Calculated properties

Y-Ag-Al compound Y4AgAl3 (Pmmm, No. 47), lattice fixed to that of Sc4AgAl3 / r2SCAN / density of states N(E) averaged over approximately EF ± 0.2 eV: 0.522 states/eV per atom
Hg2Zn4S3Se3 (P3m1) / SevenNet-0 (machine-learned potential) / atomic volume: 24 Å^3/atom
Bi12SnO20 (bismuth tin oxide) (I23, No. 197), F_O, 8c site (0.39, 0.39, 0.39) / HSE06 / transition level ε(1-/1+) measured from the VBM: 2.71 eV / transition level ε(1-/1+) measured down from the CBM: 0.80 eV
BaGdO3 (R-3c) / HSE06 / theoretical single-spin-channel band gap: 6.97 eV
Ca2TeCl2 (P-3m1) / WC / lowest Γ-point phonon frequency excluding acoustic modes (imaginary reported as negative): 108.9 cm^-1
Ga5AlN6 (gallium aluminum nitride) (P31m, No. 157) / r2SCAN / volumetric mass density: 5.675 g/cm3 / mean distance to the closest neighbouring atom: 1.921 Å / length of lattice vector a: 5.489 Å / unit-cell edge length c: 5.154 Å / mean distance between the nitrogen site and the 4 closest atoms: 1.938 Å
LaNiGe3 (lanthanum nickel germanide) (Fmm2, No. 42) / HSE12s / theoretical band-gap energy: 0.0 eV
(010)-oriented wurtzite-stannite Cu2CdSiS4 surface, terminated by 2 S over 2 Cu, from the bulk band edges / HSE06 / surface ionization potential (IP): 5.9 eV